| compound | symmetry | system | theory | result |
|---|---|---|---|---|
| hexagonal NaHg2O2I | #180 | at 300 K | DFT-r2SCAN | median speed of the phonons responsible for heat conduction along the easiest heat-flow direction 1.2 km s⁻¹; median lifetime of phonons carrying heat along the best-conducting direction 9.6 ps |
| tetragonal K3CoO4 | #121 | - | r2SCAN+U | average volume per atom 18.0 Å³/atom |